Calculations on Ca(OH)Br (P63mc, no. 186) with G₀W₀@r2SCAN, before the exciton yield a calculated band gap by G0W0, before the exciton of 7.28 eV.